cubic TiO; PBEsol+DMFT; linear specific heat coefficient γ: 4.390 mJ/(mol K²)